Simulation summary

At the r2SCAN level, YIrGa4Al in P4/mmm shows a conventional cell volume of 126.6 Å³ and a number of atoms in the cell of 7.